At the r²SCAN level, Ba₂PtAu₆Bi (C2/m) shows an unscreened Drude plasma frequency ħω_p of 2.86 eV, a lowest of the three principal unscreened plasma energies of 2.32 eV, a plasmonic quality factor −ε1/ε2 at 633 nm of 0.31, a percentage of solar radiation absorbed by an opaque slab of 42 %, a visible transmittance T_vis at a film thickness of 10 nm of 31 % and a spectral extent of optical hyperbolicity of 0.00 eV.
According to r²SCAN, Sc₂NiSi (Amm2) has an unscreened Drude plasma frequency ħω_p of 3.37 eV, a lowest of the three principal unscreened plasma energies of 1.39 eV, a lowest plasmon energy of 15.04 eV, a plasmonic quality factor −ε1/ε2 at 633 nm of 0.17, a percentage of solar radiation absorbed by an opaque slab of 43 % and a visible transmittance T_vis at a film thickness of 10 nm of 29 %.
According to r²SCAN, Zr₂Ni (Pnma) has an unscreened Drude plasma frequency ħω_p of 2.46 eV, a lowest of the three principal unscreened plasma energies of 2.28 eV, a lowest plasmon energy of 15.11 eV, a percentage of solar radiation absorbed by an opaque slab of 44 %, a visible transmittance T_vis at a film thickness of 10 nm of 23 % and a spectral extent of optical hyperbolicity of 0.00 eV.
According to r²SCAN, Sc5Ni4Ge6 (Immm) has an unscreened Drude plasma frequency ħω_p of 2.01 eV, a lowest of the three principal unscreened plasma energies of 1.44 eV, a lowest plasmon energy of 16.85 eV, a percentage of solar radiation absorbed by an opaque slab of 49 %, a visible transmittance T_vis at a film thickness of 10 nm of 24 % and a spectral extent of optical hyperbolicity of 0.00 eV.
At the r²SCAN level, Ta2Pd4Pt (C2/m) shows an unscreened Drude plasma frequency ħω_p of 3.53 eV, a lowest of the three principal unscreened plasma energies of 2.70 eV, a lowest plasmon energy of 22.74 eV, a percentage of solar radiation absorbed by an opaque slab of 47 %, a visible transmittance T_vis at a film thickness of 10 nm of 18 % and a spectral extent of optical hyperbolicity of 0.00 eV.
According to r²SCAN, SrRh3Ga2 (P6/mmm) has an unscreened Drude plasma frequency ħω_p of 5.30 eV, a lowest of the three principal unscreened plasma energies of 3.54 eV, a lowest plasmon energy of 12.22 eV, a plasmonic quality factor −ε1/ε2 at 633 nm of 0.41, a percentage of solar radiation absorbed by an opaque slab of 36 % and a visible transmittance T_vis at a film thickness of 10 nm of 33 %.
At the r²SCAN level, MgRh₂ (Cm) shows an unscreened Drude plasma frequency ħω_p of 4.51 eV, a lowest of the three principal unscreened plasma energies of 2.95 eV, a lowest plasmon energy of 22.70 eV, a plasmonic quality factor −ε1/ε2 at 633 nm of 0.50, a percentage of solar radiation absorbed by an opaque slab of 29 % and a visible transmittance T_vis at a film thickness of 10 nm of 18 %.
According to r²SCAN, Sc₄MgC₂S (P-6m2) has an unscreened Drude plasma frequency ħω_p of 3.12 eV, a lowest of the three principal unscreened plasma energies of 0.64 eV, a lowest plasmon energy of 12.80 eV, a percentage of solar radiation absorbed by an opaque slab of 58 %, a visible transmittance T_vis at a film thickness of 10 nm of 36 % and a spectral extent of optical hyperbolicity of 0.19 eV.
At the r²SCAN level, Sc₂RhCuAl₄ (Amm2) shows an unscreened Drude plasma frequency ħω_p of 3.72 eV, a lowest of the three principal unscreened plasma energies of 2.64 eV, a lowest plasmon energy of 15.43 eV, a plasmonic quality factor −ε1/ε2 at 633 nm of 0.12, a percentage of solar radiation absorbed by an opaque slab of 43 % and a visible transmittance T_vis at a film thickness of 10 nm of 26 %.
At the r²SCAN level, Nb2Mo8Ga (C2/m) shows an unscreened Drude plasma frequency ħω_p of 3.68 eV, a lowest of the three principal unscreened plasma energies of 3.08 eV, a lowest plasmon energy of 11.92 eV, a plasmonic quality factor −ε1/ε2 at 633 nm of 0.09, a percentage of solar radiation absorbed by an opaque slab of 34 % and a visible transmittance T_vis at a film thickness of 10 nm of 13 %.
At the r²SCAN level, La₂RhPdP₂O₂ (P-4m2) shows an unscreened Drude plasma frequency ħω_p of 3.88 eV, a lowest of the three principal unscreened plasma energies of 0.34 eV, a lowest plasmon energy of 1.62 eV, a width Δ(ħω) of the transparency band above the plasmon of 0.02 eV, a percentage of solar radiation absorbed by an opaque slab of 58 % and a visible transmittance T_vis at a film thickness of 10 nm of 48 %.
At the r²SCAN level, Ca₂PdCu (Fm-3m) shows an unscreened Drude plasma frequency ħω_p of 5.75 eV, a lowest plasmon energy of 5.34 eV, a plasmonic quality factor −ε1/ε2 at 633 nm of 1.6, a percentage of solar radiation absorbed by an opaque slab of 32 %, a visible transmittance T_vis at a film thickness of 10 nm of 49 % and an average interband ε₂ between 800 and 2500 nm of 18.
According to r²SCAN, Cr5MnSi2 (P-4m2) has an unscreened Drude plasma frequency ħω_p of 3.76 eV, a lowest plasmon energy of 21.65 eV, a percentage of solar radiation absorbed by an opaque slab of 39 %, a visible transmittance T_vis at a film thickness of 10 nm of 14 % and an average interband ε₂ between 800 and 2500 nm of 40.
At the r²SCAN level, Ti₂Ir₂Sn (P4/mbm) shows an unscreened Drude plasma frequency ħω_p of 2.53 eV, a lowest plasmon energy of 13.68 eV, a percentage of solar radiation absorbed by an opaque slab of 41 %, a visible transmittance T_vis at a film thickness of 10 nm of 12 %, a spectral extent of optical hyperbolicity of 0.00 eV and an average interband ε₂ between 800 and 2500 nm of 44.
At the r²SCAN level, YZrIr (P-62m) shows an unscreened Drude plasma frequency ħω_p of 2.91 eV, a lowest of the three principal unscreened plasma energies of 2.59 eV, a lowest plasmon energy of 13.14 eV, a percentage of solar radiation absorbed by an opaque slab of 48 %, a visible transmittance T_vis at a film thickness of 10 nm of 32 % and a spectral extent of optical hyperbolicity of 0.00 eV.
According to r²SCAN, Co₂Ni₂Rh (C2/m) has an unscreened Drude plasma frequency ħω_p of 5.69 eV, a lowest of the three principal unscreened plasma energies of 5.54 eV, a plasmonic quality factor −ε1/ε2 at 633 nm of 0.44, a percentage of solar radiation absorbed by an opaque slab of 28 %, a visible transmittance T_vis at a film thickness of 10 nm of 16 % and a spectral extent of optical hyperbolicity of 0.00 eV.
According to r²SCAN, Ca₃Pt₄Si₄ (Immm) has an unscreened Drude plasma frequency ħω_p of 4.61 eV, a lowest of the three principal unscreened plasma energies of 3.51 eV, a lowest plasmon energy of 15.33 eV, a plasmonic quality factor −ε1/ε2 at 633 nm of 0.66, a percentage of solar radiation absorbed by an opaque slab of 36 % and a visible transmittance T_vis at a film thickness of 10 nm of 36 %.
At the r²SCAN level, W₂CoRh (P4/mmm) shows an unscreened Drude plasma frequency ħω_p of 5.96 eV, a lowest of the three principal unscreened plasma energies of 4.46 eV, a lowest plasmon energy of 10.03 eV, a percentage of solar radiation absorbed by an opaque slab of 37 %, a visible transmittance T_vis at a film thickness of 10 nm of 13 % and a spectral extent of optical hyperbolicity of 0.00 eV.
According to r²SCAN, Zr2AuAl (I4/mmm) has an unscreened Drude plasma frequency ħω_p of 5.18 eV, a lowest of the three principal unscreened plasma energies of 4.21 eV, a lowest plasmon energy of 15.07 eV, a plasmonic quality factor −ε1/ε2 at 633 nm of 0.04, a percentage of solar radiation absorbed by an opaque slab of 42 % and a visible transmittance T_vis at a film thickness of 10 nm of 34 %.
At the r²SCAN level, YPdZnGe₂ (I-4m2) shows an unscreened Drude plasma frequency ħω_p of 4.33 eV, a lowest of the three principal unscreened plasma energies of 3.88 eV, a lowest plasmon energy of 15.44 eV, an onset of interband transitions of 0.48 eV, a plasmonic quality factor −ε1/ε2 at 633 nm of 0.01 and a percentage of solar radiation absorbed by an opaque slab of 45 %.
At the r²SCAN level, La4Zn3Sn (R-3m) shows an unscreened Drude plasma frequency ħω_p of 2.95 eV, a lowest of the three principal unscreened plasma energies of 2.52 eV, a lowest plasmon energy of 11.86 eV, a plasmonic quality factor −ε1/ε2 at 633 nm of 0.14, a percentage of solar radiation absorbed by an opaque slab of 41 % and a visible transmittance T_vis at a film thickness of 10 nm of 23 %.
At the r²SCAN level, Sc₃Cu₂Ga₇ (R-3m) shows an unscreened Drude plasma frequency ħω_p of 3.99 eV, a lowest of the three principal unscreened plasma energies of 3.73 eV, a lowest plasmon energy of 14.76 eV, a percentage of solar radiation absorbed by an opaque slab of 41 %, a visible transmittance T_vis at a film thickness of 10 nm of 14 % and a spectral extent of optical hyperbolicity of 0.00 eV.
According to r²SCAN, CuTiS₃ (Pnma) has an unscreened Drude plasma frequency ħω_p of 2.34 eV, a lowest of the three principal unscreened plasma energies of 1.42 eV, a lowest plasmon energy of 1.20 eV, a width Δ(ħω) of the transparency band above the plasmon of 0.00 eV, a percentage of solar radiation absorbed by an opaque slab of 62 % and a visible transmittance T_vis at a film thickness of 10 nm of 38 %.
At the r2SCAN+rVV10 level, GeSiSe₃ (P-31m) shows an unscreened Drude plasma frequency ħω_p of 2.45 eV, a lowest of the three principal unscreened plasma energies of 2.07 eV, a lowest plasmon energy of 0.92 eV, a width Δ(ħω) of the transparency band above the plasmon of 0.00 eV, a percentage of solar radiation absorbed by an opaque slab of 68 % and a visible transmittance T_vis at a film thickness of 10 nm of 45 %.